r2SCAN predicts that thallium mercury gallium selenide (TlHg2GaSe4) (#114) has a crystal density of 7.19 g/cm^3, a decomposition energy (negative if stable) of 11 meV per atom and a cohesive energy of 2.46 eV per atom.
r2SCAN gives sodium calcium scandium fluoride (NaCaScF6) (#143) (spin polarization neglected) a crystal density of 3.67 g/cm^3 and a cohesive energy of 5.34 eV per atom.
r2SCAN+rVV10 predicts that H3 Mo1 O3 (#174) has a crystal density of 3.40 g/cm^3, a decomposition energy (negative if stable) of 138 meV per atom and a cohesive energy of 4.32 eV per atom.
r2SCAN predicts that Zr4WSi5 (R-3m) has a crystal density of 6.089 g/cm^3, a mean nearest-neighbour (NN) spacing of 2.642 Å, an a-axis length of 3.771 Å, a c-axis lattice parameter of 45.78 Å and an average nearest-neighbor distance at the 6-coordinate Zr site of 2.698 Å.